D022 Al$_3$Ti [I4/mmm], +1.6% strain along the [001] axis, no transverse cell relaxation by PET-MAD-S 1.6 (machine-learned potential) → lowest ω$_{opt}$(Γ) (< 0 if imaginary) 196.3 cm-1